Calculated properties

At the r²SCAN level, YAl2Si2 [P-3m1] shows an isochoric heat capacity (50 K) of 19.0 J/(mol K), an isochoric heat capacity (100 K) of 55.5 J/(mol K), an isochoric heat capacity (200 K) of 95.5 J/(mol K), an isochoric heat capacity (298 K) of 109.5 J/(mol K), an isochoric heat capacity (600 K) of 120.5 J/(mol K) and an isochoric heat capacity (1000 K) of 123.0 J/(mol K).